First-principles data

crystal & symmetry & system & method & remark & result \\
\hline
BaZr$_4$Se$_8$ & R$\bar{3}$m, No. 166 & - & r2SCAN+rVV10 & - & colour CIELAB (L*) 65; colour CIELAB (a*) -12; colour CIELAB (b*) 16; colour CIELAB (C*) 20 \\
ZnTe (zinc telluride) & P6$_3$mc, No. 186 & - & r2SCAN+rVV10 and r2SCAN & - & largest longitudinal e 0.06 C/m²; largest longitudinal d 0.9 pC/N; largest shear d 1.1 pC/N; size of hydrostatic d 0.1 pC/N; largest longitudinal g 9.4 mV m/N; largest thickness coupling k2 0.0 % \\
Na6MnSe4 & P63mc & - & r2SCAN+rVV10 & - & elastic constant (C11) 49.0 GPa; elastic constant (C12) 27.0 GPa; elastic constant (C13) 18.2 GPa; elastic constant (C33) 41.1 GPa; elastic constant (C44) 11.8 GPa \\
Sr$_2$Ca$_4$P$_3$At$_3$ & C2/m, No. 12 & - & r2SCAN+D3(BJ) & doubtful & electron effective mass 0.48 m_e \\
Ti2VZn & P4/mmm & - & r2SCAN & - & magnetisation 0.45 T; spin polarisation at Fermi level -27 % \\
CaLa3In4 & P4/mmm & - & r2SCAN & - & resistivity times mean free path along worst axis 30.3 ×10⁻¹⁶ Ω m²; spin polarisation of current -3 % \\
CsErP$_2$O$_7$ & P2$_1$/c, No. 14 & - & r2SCAN & - & rms displacement at 298 K (Cs, a) 0.142 Å; rms displacement at 298 K (Cs, b) 0.159 Å; rms displacement at 298 K (Cs, c) 0.139 Å; rms displacement at 298 K (Er, a) 0.080 Å; rms displacement at 298 K (Er, b) 0.072 Å; rms displacement at 298 K (Er, c) 0.081 Å \\
Cs$_2$InCl$_5$ & P4/mmm, No. 123 & - & PBEsol & - & bulk modulus 12 GPa \\
LiFeSi$_2$O$_6$ clinopyroxene & P2$_1$/c, No. 14 & - & r2SCAN+U shifted to the HSE06 gap & - & refractive index at long wavelengths 1.76; electronic permittivity 3.08; refractive index at 589 nm 1.79; birefringence at long wavelengths 0.026; birefringence at 589 nm 0.034; Abbe number 31 \\
BaAs3 & C2/m & +0.8% biaxial strain in the (001) plane & LDA & - & calculated band gap 0.00 eV \\
IrTe2S6 & C2/m & - & r2SCAN+rVV10 & - & electrons per atom (filled shells, Ir 5d) 7.5; band centre from the Fermi level (filled shells, Ir 5d) -3.13 eV; electrons per atom (filled shells, Te 5s) 1.9; band centre from the Fermi level (filled shells, Te 5s) -11.95 eV; electrons per atom (filled shells, Te 5p) 3.1; electrons per atom (filled shells, S 3p) 4.4 \\
Rb$_2$UBrCl$_6$ & P1, No. 1 & - & r2SCAN+U & - & other spins edge below the valence band top 0.02 eV; other spins edge above the conduction band bottom 0.49 eV \\
TaMo$_2$Se$_4$Te$_2$ & P3m1, No. 156 & - & r2SCAN+D3(BJ) & - & formation energy -0.55 eV/atom \\
Ta2Sb2S7 & Imm2 & O on S's site, site 4d at 0 0.11 0.85, in the growth that favours it most & r2SCAN+rVV10 with HSE06 band edges & - & formation energy with Fermi level in mid gap 0.85 eV \\
La$_2$Be$_2$SiO$_7$ & P$\bar{4}$2$_1$m, No. 113 & - & HSE06 & - & calculated band gap 6.57 eV \\
CdIrF$_6$ & R$\bar{3}$, No. 148 & - & r2SCAN & - & elastic constant (C15) -3.9 GPa \\
NaAlSn2O6 & R3 & - & MACE-MPA-0 (machine-learned potential) & - & elastic constant C44 80.82 GPa; highest zone-centre vibration of the computed cell 699.2 cm⁻¹; Poisson's ratio (Hill average) 0.266; longitudinal speed of sound in a polycrystal 6.789 km/s; transverse speed of sound in a polycrystal 3.836 km/s; elastic Debye temperature 561.3 K \\
amorphous Si47B27Al26 oxynitride with 16% N & - & - & r2SCAN with HSE06's shift & a learned potential made the glass & calculated Tauc gap 5.97 eV; refractive index at 633 nm 1.597 \\
Ag$_4$Cl$_5$ & P$\bar{1}$, No. 2 & - & r2SCAN+rVV10 & - & states at the Fermi level per eV per atom of its element (Ag 4d) 0.56; states at the Fermi level per eV per atom of its element (Cl 3p) 0.55 \\
CrGeWO$_6$(110) slab & P4$_2$nm, No. 102 & terminated by O (out of 3 O) over 2 O (out of 3 O) and Cr$_2$Ge$_2$W$_2$O$_6$ & r2SCAN+U & - & filled surface states above valence top 0.97 eV; empty surface states below conduction bottom 0.20 eV; tensile surface stress averaged over directions 1.0 N/m \\
RuTe8Cl2 & C2/c & - & r2SCAN+rVV10 & - & electron effective mass 0.57 m_e \\
K$_3$HSe$_2$O$_8$ (tripotassium hydrogen diselenate) & C2/c, No. 15 & holes & HSE06 with spin–orbit coupling & - & Seebeck coefficient at 600 K (doping 1e+18 per cm³) 770 μV/K; Seebeck coefficient at 600 K (doping 1e+19 per cm³) 572 μV/K; Seebeck coefficient at 600 K (doping 1e+20 per cm³) 374 μV/K; Seebeck coefficient at 600 K (doping 1e+21 per cm³) 181 μV/K \\
Sr$_2$Ni$_5$Ge$_4$ & C2/m, No. 12 & - & r2SCAN & - & elastic constant (C11) 151 GPa; elastic constant (C12) 3.8 GPa; elastic constant (C13) 40.1 GPa; elastic constant (C22) 144 GPa; elastic constant (C23) 60.1 GPa; elastic constant (C33) 116 GPa \\
ScTiIr & P$\bar{6}$2m, No. 189 & - & HSE03 & - & volume 18.1 Å³/atom \\
Cs3Al2Sb3 & P21/m & Te on Sb's site, site 2e at 0.68 0.25 0.27 & r2SCAN+rVV10 with HSE06 band edges & further charges may be stable & transition level above valence band (+1/0) 1.21 eV; transition level below conduction band (+1/0) 0.05 eV \\
Gd$_4$Al$_4$O$_{11}$ & P1, No. 1 & - & r2SCAN & - & shear modulus 112 GPa; Young's modulus 278 GPa; Poisson ratio 0.24; density 7.35 g/cm³; hydrostatic bulk modulus 176 GPa; universal anisotropy index 0.29 \\
Cs$_3$LuO$_6$Sb$_2$ & #164 & - & r2SCAN & - & hole mass (in the ab plane) 1.0 m_e; hole mass (along c) 1.5 m_e \\
Ni$_3$AgCu$_2$Al$_2$ & Pmmm, No. 47 & - & EAM (force field) & - & volume 13.7 Å³/atom \\
ErPdSn & Pnma, No. 62 & - & r2SCAN & - & reflectance (450 nm) 38 %; reflectance (550 nm) 45 %; reflectance (633 nm) 51 %; reflectance (650 nm) 51 % \\
C$_{24}$H$_{42}$As$_2$Br$_2$Pd & P$\bar{1}$, No. 2 & - & r2SCAN+rVV10 & - & electron density of states mass 2.6 m_e; effective density of conduction states at 300 K 1.1e+20 per cm³; distance to the next conduction band 1.90 eV; hole mass 11 m_e; hole density of states mass 7.1 m_e; effective density of valence states at 300 K 4.8e+20 per cm³ \\
V$_3$GeC(130) slab & Cmcm, No. 63 & - & r2SCAN & - & surface energy 1.77 J/m2 \\
NbWO$_2$Cl$_4$ & Cm, No. 8 & - & r2SCAN, from the optical spectrum & - & plasma energy of the free electrons 2.68 eV \\